| Formula | Symmetry | Functional | Result |
|---|---|---|---|
| BiNa₂LaS₄ | No. 10 | DFT-r2SCAN | conventional cell volume 197.0 Å³; number of formula units Z 1 |
| Ga₃InPSb₃ | No. 156 | DFT-PBEsol | conventional cell volume (8 atoms) 222.4 Å³; volume per atom 27.80 Å³ |
| MgPt2In | P4/mmm | DFT-r2SCAN | conventional cell volume (Z = 1) 66.00 Å³; volume per atom 16.50 Å³ |
| In₂MgTe₄ | No. 82 | r²SCAN+rVV10 | conventional cell volume (Z = 2) 492.5 Å³ |
| BiY₃Tl₄S₈ | No. 166 | r²SCAN+rVV10 | conventional cell volume (hexagonal axes, 48 atoms) 1250 Å³; volume per atom 26.04 Å³ |
| A15 Nb3Sn | Pm-3n | DFT-PBEsol | conventional cell volume 145.4 Å³; number of atoms in the cell 8 |
| Ag₂ClBr | No. 156 | GFN1-xTB (tight binding) | conventional cell volume (12 atoms) 355.6 Å³ |
| Rb₄SSe | No. 123 | PBEsol+D3(BJ) | conventional cell volume 224.9 Å³; number of formula units Z 1 |